Calculated properties

Calculations on the strontium calcium zinc phosphide SrCaZnP<sub>2</sub> (space group Cmc2<sub>1</sub>) (at 600 K) with r2SCAN yield a lattice thermal conductivity κ<sub>L</sub> in the a direction of 2.1 W/(m·K), a lattice contribution to the b-axis thermal conductivity of 0.61 W/(m·K) and a LTC along the c-axis of 1.0 W/(m·K).
Calculations on Ba<sub>2</sub>CoTeO<sub>6</sub> (space group Fm-3m) (at 600 K) with r2SCAN+U yield a phonon thermal conductivity of 2.9 W/(m·K), a κ<sub>L</sub> (isotopically pure) of 2.9 W/(m·K), a lattice thermal conductivity at a crystallite size of 100 nm of 2.5 W/(m·K), a lattice contribution to the thermal diffusivity of 1.0 mm²/s, a constant-volume heat capacity of 2.89 MJ/(m³ K) and a heat-capacity-weighted anharmonic linewidth-to-frequency ratio in percent of 4.0.
With r2SCAN, we obtain for Ba2Hf3O8 (space group C2/m) (at 300 K) a phonon thermal conductivity of 5.5 W/(m·K), a κ<sub>L</sub> (isotopically pure) of 5.5 W/(m·K), a lattice thermal conductivity at a crystallite size of 100 nm of 3.4 W/(m·K), a lattice contribution to the thermal diffusivity of 2.7 mm²/s, a constant-volume heat capacity of 2.03 MJ/(m³ K) and a heat-capacity-weighted anharmonic linewidth-to-frequency ratio in percent of 2.2.
Calculations on monoclinic KZn4(BO3)3 (space group P2/c) (absolute temperature 300 K) with r2SCAN yield a phonon thermal conductivity of 0.91 W/(m·K), a κ<sub>L</sub> (isotopically pure) of 0.92 W/(m·K), a lattice thermal conductivity at a crystallite size of 100 nm of 0.87 W/(m·K) and a constant-volume heat capacity of 2.21 MJ/(m³ K).
Calculations on BiRhTiO6 (space group P312) (at 300 K) with r2SCAN (remark: metallic, and in good metals electrons carry most of the heat; the lattice part leaves out scattering by electrons, so may be too high) yield a lattice thermal conductivity κ<sub>L</sub> in the a direction of 5.7 W/(m·K), a lattice contribution to the b-axis thermal conductivity of 5.7 W/(m·K) and a LTC along the c-axis of 4.8 W/(m·K).
Calculations on ZnGaON (space group Pmc2<sub>1</sub>) (at 300 K) with r2SCAN yield a phonon thermal conductivity of 38 W/(m·K), a κ<sub>L</sub> (isotopically pure) of 40 W/(m·K), a lattice thermal conductivity at a crystallite size of 100 nm of 15 W/(m·K), a lattice contribution to the thermal diffusivity of 14 mm²/s, a constant-volume heat capacity of 2.69 MJ/(m³ K) and a heat-capacity-weighted anharmonic linewidth-to-frequency ratio in percent of 0.94.
With r2SCAN, we obtain for Mg3BeAl8O16 (space group P63mc) (at 600 K) a phonon thermal conductivity of 10 W/(m·K), a κ<sub>L</sub> (isotopically pure) of 10 W/(m·K), a lattice thermal conductivity at a crystallite size of 100 nm of 7.5 W/(m·K), a lattice contribution to the thermal diffusivity of 2.5 mm²/s, a constant-volume heat capacity of 4.00 MJ/(m³ K) and a heat-capacity-weighted anharmonic linewidth-to-frequency ratio in percent of 1.7.
Calculations on strontium monofluorophosphate (SrPO<sub>3</sub>F) (space group P2<sub>1</sub>/c) (at 300 K) with r2SCAN yield a phonon thermal conductivity of 1.9 W/(m·K), a κ<sub>L</sub> (isotopically pure) of 1.9 W/(m·K), a lattice thermal conductivity at a crystallite size of 100 nm of 1.7 W/(m·K), a lattice contribution to the thermal diffusivity of 0.91 mm²/s, a constant-volume heat capacity of 2.14 MJ/(m³ K) and a heat-capacity-weighted anharmonic linewidth-to-frequency ratio in percent of 2.5.
With r2SCAN, we obtain for InGeNbO<sub>6</sub> (space group P4<sub>2</sub>nm) (at 600 K) a phonon thermal conductivity of 5.5 W/(m·K), a κ<sub>L</sub> (isotopically pure) of 5.5 W/(m·K), a lattice thermal conductivity at a crystallite size of 100 nm of 4.4 W/(m·K), a lattice contribution to the thermal diffusivity of 1.6 mm²/s, a constant-volume heat capacity of 3.38 MJ/(m³ K) and a heat-capacity-weighted anharmonic linewidth-to-frequency ratio in percent of 4.4.
Calculations on orthorhombic manganese germanium nitride (at 600 K) with r2SCAN yield a lattice thermal conductivity κ<sub>L</sub> in the a direction of 19 W/(m·K), a lattice contribution to the b-axis thermal conductivity of 17 W/(m·K) and a LTC along the c-axis of 20 W/(m·K).
With r2SCAN, we obtain for ordered Sc<sub>0.25</sub>Ga<sub>0.75</sub>N (space group Cm) (at 300 K) a phonon thermal conductivity of 66 W/(m·K), a κ<sub>L</sub> (isotopically pure) of 70 W/(m·K), a lattice thermal conductivity at a crystallite size of 100 nm of 27 W/(m·K), a lattice contribution to the thermal diffusivity of 27 mm²/s, a constant-volume heat capacity of 2.46 MJ/(m³ K) and a heat-capacity-weighted anharmonic linewidth-to-frequency ratio in percent of 0.41.
Calculations on BeCdGe2P4 (space group I-4) (at 600 K) with r2SCAN yield a lattice thermal conductivity κ<sub>L</sub> in the a direction of 9.7 W/(m·K), a lattice contribution to the b-axis thermal conductivity of 9.7 W/(m·K) and a LTC along the c-axis of 7.9 W/(m·K).
Calculations on palladium selenite (PdSeO<sub>3</sub>) (space group Pnma) (at 300 K) with r2SCAN yield a lattice thermal conductivity κ<sub>L</sub> in the a direction of 5.3 W/(m·K), a lattice contribution to the b-axis thermal conductivity of 12 W/(m·K) and a LTC along the c-axis of 3.4 W/(m·K).
Calculations on MoO3 (space group P63) (at 300 K) with r2SCAN yield a phonon thermal conductivity of 8.0 W/(m·K), a κ<sub>L</sub> (isotopically pure) of 8.1 W/(m·K), a lattice thermal conductivity at a crystallite size of 100 nm of 5.1 W/(m·K), a lattice contribution to the thermal diffusivity of 3.3 mm²/s, a constant-volume heat capacity of 2.44 MJ/(m³ K) and a heat-capacity-weighted anharmonic linewidth-to-frequency ratio in percent of 1.9.
Calculations on the cobalt gold sulfide CoAuS<sub>2</sub> (space group P6<sub>3</sub>/mmc) (at 300 K) with r2SCAN yield a lattice thermal conductivity κ<sub>L</sub> in the a direction of 37 W/(m·K), a lattice contribution to the b-axis thermal conductivity of 37 W/(m·K) and a LTC along the c-axis of 33 W/(m·K).
Calculations on Ca4P6N12S (space group I-43m) (at 300 K) with r2SCAN yield a phonon thermal conductivity of 4.6 W/(m·K), a κ<sub>L</sub> (isotopically pure) of 4.8 W/(m·K), a lattice thermal conductivity at a crystallite size of 100 nm of 3.8 W/(m·K), a lattice contribution to the thermal diffusivity of 2.5 mm²/s, a constant-volume heat capacity of 1.82 MJ/(m³ K) and a heat-capacity-weighted anharmonic linewidth-to-frequency ratio in percent of 1.6.
With r2SCAN+U, we obtain for the nickel vanadium oxide NiV<sub>3</sub>O<sub>8</sub> (space group P1) (at 300 K) a lattice thermal conductivity κ<sub>L</sub> in the a direction of 5.4 W/(m·K), a lattice contribution to the b-axis thermal conductivity of 4.4 W/(m·K) and a LTC along the c-axis of 4.4 W/(m·K).
With r2SCAN+U, we obtain for SrFe<sub>2</sub>(SO<sub>3</sub>)<sub>4</sub> (space group P2/m) (at 600 K) a phonon thermal conductivity of 1.8 W/(m·K), a κ<sub>L</sub> (isotopically pure) of 1.8 W/(m·K), a lattice thermal conductivity at a crystallite size of 100 nm of 1.6 W/(m·K), a lattice contribution to the thermal diffusivity of 0.65 mm²/s, a constant-volume heat capacity of 2.69 MJ/(m³ K) and a heat-capacity-weighted anharmonic linewidth-to-frequency ratio in percent of 6.1.
Calculations on CdAl4P4Se (space group R3m) (at 600 K) with r2SCAN yield a phonon thermal conductivity of 7.4 W/(m·K), a κ<sub>L</sub> (isotopically pure) of 7.5 W/(m·K), a lattice thermal conductivity at a crystallite size of 100 nm of 5.6 W/(m·K), a lattice contribution to the thermal diffusivity of 4.1 mm²/s, a constant-volume heat capacity of 1.82 MJ/(m³ K) and a heat-capacity-weighted anharmonic linewidth-to-frequency ratio in percent of 1.4.
With r2SCAN+U, we obtain for LaNiB<sub>3</sub>O<sub>7</sub> (space group Cmme) (at 300 K) a lattice thermal conductivity κ<sub>L</sub> in the a direction of 11 W/(m·K), a lattice contribution to the b-axis thermal conductivity of 11 W/(m·K) and a LTC along the c-axis of 11 W/(m·K).
Calculations on BiNi2BP2O10 (space group P21/m) (at 300 K) with r2SCAN+U yield a lattice thermal conductivity κ<sub>L</sub> in the a direction of 3.5 W/(m·K), a lattice contribution to the b-axis thermal conductivity of 2.4 W/(m·K) and a LTC along the c-axis of 3.5 W/(m·K).
With r2SCAN, we obtain for the iridium germanide IrGe (space group Pnma) (at 600 K) (remark: metallic, and in good metals electrons carry most of the heat; by r2SCAN, their part is 21 W/(m K) at 300 K; the lattice part leaves out scattering by electrons, so may be too high) a phonon thermal conductivity of 2.1 W/(m·K), a κ<sub>L</sub> (isotopically pure) of 2.1 W/(m·K), a lattice thermal conductivity at a crystallite size of 100 nm of 1.6 W/(m·K), a lattice contribution to the thermal diffusivity of 0.80 mm²/s, a constant-volume heat capacity of 2.62 MJ/(m³ K) and a heat-capacity-weighted anharmonic linewidth-to-frequency ratio in percent of 5.5.
Calculations on ZrTeS<sub>2</sub> (space group P2<sub>1</sub>/m) (at 300 K) with r2SCAN+rVV10 yield a phonon thermal conductivity of 6.4 W/(m·K), a κ<sub>L</sub> (isotopically pure) of 6.6 W/(m·K), a lattice thermal conductivity at a crystallite size of 100 nm of 4.0 W/(m·K), a lattice contribution to the thermal diffusivity of 4.0 mm²/s, a constant-volume heat capacity of 1.63 MJ/(m³ K) and a heat-capacity-weighted anharmonic linewidth-to-frequency ratio in percent of 1.5.
With r2SCAN, we obtain for IrGeP (space group Pmn2<sub>1</sub>) (at 600 K) a phonon thermal conductivity of 13 W/(m·K), a κ<sub>L</sub> (isotopically pure) of 13 W/(m·K), a lattice thermal conductivity at a crystallite size of 100 nm of 8.2 W/(m·K), a lattice contribution to the thermal diffusivity of 5.1 mm²/s, a constant-volume heat capacity of 2.52 MJ/(m³ K) and a heat-capacity-weighted anharmonic linewidth-to-frequency ratio in percent of 1.1.